formula, system, functional, remark, charge-state +1 formation energy (E_F at the VB maximum) [eV], charge-state 0 formation energy (E_F at the VB maximum) [eV], charge-state -1 formation energy (E_F at the VB maximum) [eV], charge-state -2 formation energy (E_F at the VB maximum) [eV], charge-state -3 formation energy (E_F at the VB maximum) [eV]
wurtzite GaSb, "oxygen-for-antimony substitution (OSb), at the chemical potential limit most favorable to the defect", r2SCAN+rVV10 with HSE06 band edges, further charges may be stable, 2.62, 2.84, 2.88, 3.79, 4.70